DFT results

| Compound | Symmetry | Theory | Valence-band Nv*K* at the HSE06 level | mh* in the lightest direction (HSE06) [m0] | HSE06 hole effective mass along the heaviest direction [m0] | Smallest HSE06 direct gap between the top two valence bands near the band edge [eV] | Assured p-type complexity factor at the HSE06 level | Assured HSE06 hole DOS effective mass [m0] |
|---|---|---|---|---|---|---|---|---|
| Cd2Sn2Sb3As | C2, monoclinic | HSE06 | 0.8 | 0.18 | 0.41 | 0.07 | 0.8 | 0.24 |